Simulation summary

According to DFT-r2SCAN, ZrGa [I41/amd] has a Zr root mean square displacement (1D RMSD) at 0 K of 0.036 Å and a Ga root mean square displacement (1D RMSD) at 0 K of 0.039 Å.

According to DFT-r2SCAN, SnMgTeO₆ [#150] has a Mg root mean square displacement (1D RMSD) at 0 K of 0.052 Å, a Sn root mean square displacement (1D RMSD) at 0 K of 0.030 Å, a Te root mean square displacement (1D RMSD) at 0 K of 0.028 Å and an O root mean square displacement (1D RMSD) at 0 K of 0.052 Å.

At the r2SCAN+rVV10 level, SrCaMgBi2 [Cmc21] shows a Sr root mean square displacement (1D RMSD) at 0 K of 0.050 Å, a Ca root mean square displacement (1D RMSD) at 0 K of 0.055 Å, a Mg root mean square displacement (1D RMSD) at 0 K of 0.062 Å and a Bi root mean square displacement (1D RMSD) at 0 K of 0.037 Å.

According to DFT-r2SCAN, green phase CuDy₂BaO₅ has a Ba root mean square displacement (1D RMSD) at 0 K of 0.037 Å, a Dy root mean square displacement (1D RMSD) at 0 K of 0.029 Å, a Cu root mean square displacement (1D RMSD) at 0 K of 0.038 Å and an O root mean square displacement (1D RMSD) at 0 K of 0.057 Å.

According to r2SCAN+rVV10, Al₂SbP [#115] has an Al root mean square displacement (1D RMSD) at 0 K of 0.053 Å, a Sb root mean square displacement (1D RMSD) at 0 K of 0.038 Å and a P root mean square displacement (1D RMSD) at 0 K of 0.050 Å.

According to r2SCAN+rVV10, Rb₂Ge₂S₅ [#15] has a Rb root mean square displacement (1D RMSD) at 0 K of 0.059 Å, a Ge root mean square displacement (1D RMSD) at 0 K of 0.046 Å and a S root mean square displacement (1D RMSD) at 0 K of 0.062 Å.

At the DFT-r2SCAN level, BiCuNiS3 [P212121] shows a Bi root mean square displacement (1D RMSD) at 0 K of 0.037 Å, a Cu root mean square displacement (1D RMSD) at 0 K of 0.051 Å, a Ni root mean square displacement (1D RMSD) at 0 K of 0.044 Å and a S root mean square displacement (1D RMSD) at 0 K of 0.050 Å.

At the DFT-r2SCAN level, Ca2Mg2GeSi [P4mm] shows a Ca root mean square displacement (1D RMSD) at 0 K of 0.056 Å, a Mg root mean square displacement (1D RMSD) at 0 K of 0.057 Å, a Ge root mean square displacement (1D RMSD) at 0 K of 0.044 Å and a Si root mean square displacement (1D RMSD) at 0 K of 0.055 Å.